## CaLaNiFeO<sub>6</sub> (Pc, #7)
DFT-r2SCAN results
density: 5.90 g/cc
decomposition energy (negative if stable): -6 meV/atom
E<sub>coh</sub>: 5.63 eV atom⁻¹

## YAuAl2 (Cmcm)
DFT-r2SCAN results
formation enthalpy: -0.73 eV atom⁻¹

## intermetallic Ca<sub>2</sub>PtAg (P2<sub>1</sub>/m, #11)
DFT-r2SCAN results
bulk elastic modulus: 53 GPa

## intermetallic SrRhSn<sub>5</sub> (P4/mmm, #123)
DFT-r2SCAN results
unscreened free-carrier plasma energy ħω_p: 4.00 eV
lowest of the three principal unscreened plasma energies: 3.74 eV
energy of the lowest plasmon mode: 13.40 eV
quasi-static Q<sub>LSPR</sub> (−ε<sub>1</sub>/ε<sub>2</sub>) at 633 nm: 0.28
α<sub>s</sub> (opaque sample): 34 %
daylight transmittance of a 10 nm film: 17 %

## magnesium nickel oxide Mg<sub>3</sub>NiO<sub>4</sub> (Pm-3m, #221)
Boltzmann equation in r2SCAN+U results
remark: without scattering by spins
ratio of κ<sub>ph</sub> along the most conductive direction to that along the least conductive (300 K, Boltzmann equation, r²SCAN+U): 1.00
κ<sub>l</sub>,avg at T = 300 K from r²SCAN+U: 38.1 W/m-K

## KSb (P21/c), C on Sb's site, site 4e at 0.32 0.6 0.29
r2SCAN+rVV10 with HSE06 band edges results
zero-phonon transition energy for hole capture by the q = -1 defect: 0.98 eV
reorganization energy for hole capture by the q = -1 defect: 0.31 eV
mean phonon energy of the q → q + 1 hole-capture transition with q = -1: 9 meV
Huang–Rhys factor (lower bound) for hole capture in the -1 charge state: 33.3
classical barrier ΔE<sub>b</sub> for non-radiative hole capture in the -1 charge state: 0.35 eV
peak emission energy E<sub>em</sub> for hole capture at charge -1 (if radiative): 0.67 eV

## RbAuPo (Cmcm, #63)
r2SCAN+rVV10 results
volume: 38.8 Å³/atom

## cubic Laves phase TiCr<sub>2</sub>, Li substitutional on Ti, 1 of 8 replaced
DFT-HSE06 results
substitutional energy: 3.46 eV

## francium bismuth chloride FrBi<sub>2</sub>Cl<sub>7</sub> (Cmmm, #65)
r2SCAN shifted to the HSE06 gap + spin-orbit coupling results
index of refraction along a at a wavelength of 589 nm: 2.35
refractive index at 589 nm for light polarized along b: 2.52
refractive index along the c axis at 589 nm: 3.12

## intermetallic LaPd<sub>4</sub>Ga<sub>8</sub> (I4/mmm, #139)
DFT-r2SCAN results
5d-projected local density of states at the Fermi level per eV per lanthanum atom: 0.59
4f-projected local density of states at the Fermi level per eV per lanthanum atom: 0.077
4d-projected local density of states at the Fermi level per eV per palladium atom: 0.25
4s-projected local density of states at the Fermi level per eV per gallium atom: 0.064
4p-projected local density of states at the Fermi level per eV per gallium atom: 0.20

## Ba2Cu3Ag14 (R-3m)
DFT-r2SCAN results
modulus of rigidity: 27 GPa
modulus of elasticity: 73 GPa

## 6H-Ba<sub>3</sub>ZnSb<sub>2</sub>O<sub>9</sub>
HSE06+D3 results
calculated min. direct gap: 4.51 eV